## BeCd2Zn2Se5 in Imm2, orthorhombic
r2SCAN meta-GGA results
cell volume V: 475.9 Å³
number of formula units Z: 2

## Ti2CP in P6_3/mmc, hexagonal
r2SCAN meta-GGA results
cell volume V (Z = 2): 100.9 Å³

## HfSi3O8 in C2/m
PET-OMAD-S (machine-learned potential) results
cell volume V: 213.6 Å³
number of formula units Z: 2
volume per atom: 8.898 Å³

## KSnAs in P6_3mc, hexagonal
r2SCAN meta-GGA results
cell volume V (6 atoms): 190.3 Å³
volume per atom: 31.72 Å³

## CdSiSeTe2 in R3m, rhombohedral
DFT-LDA results
cell volume V (hexagonal axes): 375.5 Å³
number of formula units Z: 3

## LiPd2Cd in Fm-3m, cubic
r2SCAN meta-GGA results
cell volume V (16 atoms): 247.2 Å³

## MgMnMo2N4 in P2/c, monoclinic
r2SCAN meta-GGA results
cell volume V (16 atoms): 159.0 Å³

## Ba2SrZr2SnO9 in P3m1
rigid-ion Morse (force field) results
cell volume V (15 atoms): 215.6 Å³

## CuUO4 in P21/c
r2SCAN meta-GGA results
cell volume V: 157.2 Å³
number of formula units Z: 2

## W4BC in P2/c
GGA-PBEsol results
cell volume V (Z = 2): 151.3 Å³

## CrRuFe2P4 in Pm, monoclinic
MACE-MPA-0 (machine-learned potential) results
cell volume V (Z = 1): 95.53 Å³

## AgAl5 in P-3m1, trigonal
r2SCAN meta-GGA results
cell volume V: 96.89 Å³
number of formula units Z: 1

## SnPt2S6 in C2/m
r2SCAN+D3(BJ) results
cell volume V (18 atoms): 374.3 Å³
volume per atom: 20.79 Å³

## Ca3Mg2Al in P4/mmm
r2SCAN meta-GGA results
cell volume V (6 atoms): 175.4 Å³
volume per atom: 29.23 Å³

## HgAs in P-3m1, trigonal
r2SCAN+D4 results
cell volume V: 109.4 Å³
number of atoms in the cell: 4

## LaIr4B4 in P4_2/n, tetragonal
GGA-PBE results
cell volume V (Z = 2): 238.5 Å³